* τ-boride Al3Ni20B6: r2SCAN meta-GGA net magnetic moment 0.00 μB/formula unit
* Ru2ZrS4 (Fd-3m, #227): DFT (PBE) total spin moment per formula unit 0.00 μB
* Sr7Ag8InAs8O32 (P1, #1): HSE06 hybrid DFT net moment 0.00 μB/formula unit
* Pd5TbGe (P4/mmm, #123): r2SCAN meta-GGA (remark: 4f moments left out) net magnetic moment 0.00 μB/formula unit